DFT (r2SCAN) gives Ti2V3W2 in R-3m (remark: metallic, and in good metals electrons carry most of the heat) a Pugh's ratio B/G of 2.44, a compressional wave velocity of 5.32 km/s, a transverse elastic wave velocity vt of 2.74 km/s, an average acoustic velocity of 3.07 km/s, a T_Debye of 369 K and a lower limit of lattice thermal conductivity of 0.98 W/m-K.
DFT (r2SCAN) predicts that Ra2LaPtO6 in Fm-3m, no. 225 has an average volume per atom of 16 A^3/atom.
PET-MAD-S 1.6 (machine-learned potential) gives Li2ThGeSe3S in Pm, no. 6 an average volume per atom of 23 A^3/atom.
DFT (r2SCAN) predicts that Ta2Ni3Ir3 in Pmmm, no. 47 has an imaginary dielectric function ε2 (interband only) at 0.5 eV of 58, an imaginary dielectric function ε2 (interband only) at 0.75 eV of 46, an imaginary dielectric function ε2 (interband only) at 1 eV of 36, an imaginary dielectric function ε2 (interband only) at 1.25 eV of 29, an imaginary dielectric function ε2 (interband only) at 1.5 eV of 30 and an imaginary dielectric function ε2 (interband only) at 2 eV of 40.
DFT (r2SCAN) predicts that the 237Np Mössbauer spectrum of Cs4BaNp3O12 in Im-3m has a Np isomer shift relative to NpAl2 of -55 mm/s.
r2SCAN+U predicts that CaFeTeO6 in P-31c, no. 163 has a B0 of 107 GPa.
DFT (r2SCAN) predicts that FePtCu in P2_1/m, no. 11 has an average volume per atom of 13 A^3/atom.
DFT (r2SCAN) gives Pd4P in Pm, no. 6 a nearest-neighbour Pd–P distance of 2.27 Å.
DFT (PBEsol) predicts that ordered MgSe0.5Te0.5 in R-3m, no. 166 (at p = 1 GPa) has a minimum optical phonon frequency ω_min at the Γ point (imaginary modes negative) of 83.28 cm-1.
r2SCAN+rVV10 gives Ge(110) deposited on GaP(110) a work of separation (WoS) of 2.29 J m-2, a smallest cross-interface atomic separation of 2.35 Å and a dipole-induced potential shift at the interface of 0.158 eV.
r2SCAN+rVV10 predicts that Sr(SeH)I in P63mc has an energy separation between the two highest valence bands of 0.00 eV.
r2SCAN shifted to the HSE06 gap + spin-orbit coupling predicts that Ca2IClF2 in P4mm, no. 99 has a refractive index n (λ → ∞) of 1.83, an ε∞ of 3.36, a RI at 589 nm of 1.87, a birefringence Δn at long wavelengths of 0.051, a Δn at 589 nm of 0.057 and a Vd of 34.